TiFe<sub>4</sub>P<sub>2</sub> (space group P4<sub>2</sub>/mnm) / r2SCAN / energy above the ground-state hull: 96 meV/atom / E<sub>coh</sub>: 4.79 eV atom⁻¹ / total DOS at the Fermi energy: 0.64 per eV per atom / band value of the electronic specific heat coefficient: 10.57 mJ/(mol K²) / mass density: 6.44 g/cm³
L12 Pt<sub>3</sub>In / r2SCAN / phonon entropy S<sub>ph</sub>(50 K): 25.2 J/(mol K) / phonon entropy S<sub>ph</sub>(100 K): 69.6 J/(mol K) / phonon entropy S<sub>ph</sub>(200 K): 130.4 J/(mol K) / phonon entropy S<sub>ph</sub>(298 K): 168.8 J/(mol K) / phonon entropy S<sub>ph</sub>(600 K): 237.2 J/(mol K) / phonon entropy S<sub>ph</sub>(1000 K): 288.0 J/(mol K)